Simulation summary

Compound, Space group, Case, Theory, Remark, Result
ZrPdGe, Pnma, "neutral Ge vacancy, Ge-rich", r2SCAN meta-GGA, -, unrelaxed formation energy 3.60 eV; change of net moment 0.0 μB
Ho3LaS6, P2_1/m, "neutral vacancy on the La sublattice, La-rich", r2SCAN meta-GGA, -, unrelaxed formation energy 9.97 eV
Ir3ScB4, P6_3/m, "neutral vacancy on the Ir sublattice, Ir-rich", r2SCAN meta-GGA, -, unrelaxed formation energy 3.75 eV; change of net moment 0.0 μB
Co2Zr6Sc, Immm, "neutral vacancy on the Sc sublattice, site 2a at 0 0 0, Sc-rich", r2SCAN meta-GGA, -, unrelaxed formation energy 1.79 eV; change of net moment 0.0 μB
ZnSiF6, P-31c, "neutral Si vacancy, Si-rich", r2SCAN meta-GGA, -, unrelaxed formation energy 21.11 eV; change of net moment 2 μB
WLa6O12, R-3, "neutral vacancy on the La sublattice, La-rich", r2SCAN meta-GGA, -, unrelaxed formation energy 15.01 eV; change of net moment 1 μB
epsilon-V4Ag2O11, C2/m, "neutral vacancy on the Ag sublattice, Ag-rich", r2SCAN meta-GGA, -, unrelaxed formation energy 1.83 eV; change of net moment 1 μB
Mg3Cr2Al18, Fd-3m, "neutral Cr vacancy, Cr-rich", r2SCAN meta-GGA, -, unrelaxed formation energy 1.77 eV; change of net moment -2 μB
SrPd5, P6/mmm, "neutral Sr vacancy, Sr-rich", r2SCAN meta-GGA, -, unrelaxed formation energy 5.19 eV; change of net moment 0.0 μB
TbMgNi, Cmcm, "neutral Tb vacancy, Tb-rich", r2SCAN meta-GGA, ends as Ni on Tb's site beside a vacancy of Ni, unrelaxed formation energy 3.67 eV; change of net moment without 4f moments 0.0 μB
Zr2ON2, P1, "neutral vacancy on the N sublattice, site 1a at 0.74 0.76 0.74, N-rich", r2SCAN meta-GGA, -, unrelaxed formation energy 4.21 eV
γ2-Zn3Au, -, "neutral vacancy on the Au sublattice, site 2a at 0 0 0, Au-rich", r2SCAN meta-GGA, -, unrelaxed formation energy 1.68 eV
gamma′-AlNi3, Pm-3m, "neutral vacancy on the Al sublattice, Al-rich", r2SCAN meta-GGA, -, unrelaxed formation energy 3.72 eV; change of net moment 1.6 μB
La6P2Se3S, C2/m, "neutral vacancy on the P sublattice, P-rich", r2SCAN+rVV10, -, unrelaxed formation energy 4.70 eV
Y8SiTe3Se3, R-3m, "neutral vacancy on the Si sublattice, Si-rich", r2SCAN+rVV10, -, unrelaxed formation energy 3.94 eV
Y2CoS2O14Te2, P-1, "neutral vacancy on the Te sublattice, Te-rich", r2SCAN+U, -, unrelaxed formation energy 9.46 eV; change of net moment 0.0 μB
perovskite InBiO3, Pna2_1, "neutral vacancy on the Bi sublattice, Bi-rich", r2SCAN meta-GGA, -, unrelaxed formation energy 8.06 eV; change of net moment 1 μB
ZnHg2S3, P3m1, "neutral vacancy on the Zn sublattice, Zn-rich", r2SCAN meta-GGA, -, unrelaxed formation energy 3.98 eV; change of net moment 0.0 μB
TaScO4, Pnc2, "neutral vacancy on the Sc sublattice, Sc-rich", r2SCAN meta-GGA, -, unrelaxed formation energy 16.24 eV; change of net moment 1 μB
Ag2RhF6, P42/mnm, "neutral Rh vacancy, Rh-rich", r2SCAN meta-GGA, -, unrelaxed formation energy 8.59 eV; change of net moment -1 μB
Al3NiY10, P6_3/mmc, "neutral vacancy on the Y sublattice, site 2a at 0 0 0, Y-rich", r2SCAN meta-GGA, -, unrelaxed formation energy 1.65 eV; change of net moment -2.6 μB
Rh3Cr, Pm-3m, "neutral vacancy on the Cr sublattice, Cr-rich", r2SCAN meta-GGA, -, unrelaxed formation energy 2.37 eV; change of net moment 2.8 μB
GeSi3, P-4m2, "neutral vacancy on the Si sublattice, site 2g at 0 0.5 0.25, Si-rich", r2SCAN meta-GGA, -, unrelaxed formation energy 3.81 eV
Y2Si2O7, P21/m, "neutral Y vacancy, Y-rich", r2SCAN meta-GGA, -, unrelaxed formation energy 17.46 eV; change of net moment 3 μB